Simulation summary

## As$_4$ReRh$_3$ (space group Pm), -1% (001) biaxial strain
r2SCAN results
longest distance from Rh to its first shell of neighbours: 3.086 Å
strain normal to the (001) plane: 1.097 %